We ran rev-vdW-DF2 on TaW₃S₇Se [P3m1] and found that its volume of the conventional unit cell (Z = 1) is 222.9 Å³ and its volume per atom is 18.57 Å³.